AlAuCdTe3 (space group Cm) by DFT (r2SCAN) => lowest ω_opt(Γ) (< 0 if imaginary) 20.86 cm⁻¹
AlBaGa2Zn (space group I-4m2), -2% uniaxial strain along [001] by DFT-PBEsol => lowest ω_opt(Γ) (< 0 if imaginary) 69.57 cm⁻¹
Ba4PtNi (space group C2/m) by DFT-PBEsol => lowest ω_opt(Γ) (< 0 if imaginary) 38.32 cm⁻¹
Ca2YS3 (space group P-3m1), -1.5% uniaxial strain along [0001] by hybrid DFT (HSE06) => lowest ω_opt(Γ) (< 0 if imaginary) 122.7 cm⁻¹
AlIn3N5Sc (space group R3m), +2% uniaxial strain along [1-100] by DFT-PBEsol => lowest ω_opt(Γ) (< 0 if imaginary) 52.98 cm⁻¹
MgZnIn (space group F-43m), on the lattice of MgAuIn by DFT (LDA) => lowest ω_opt(Γ) (< 0 if imaginary) 138.2 cm⁻¹
In4AlGaN4Sb2 (space group P1) by DFT-PBEsol => lowest ω_opt(Γ) (< 0 if imaginary) 46.23 cm⁻¹
BeCd3Se2Te2 (space group Pmm2), on the lattice of BeHg3Se2Te2 by DFT (r2SCAN) => lowest ω_opt(Γ) (< 0 if imaginary) 30.80 cm⁻¹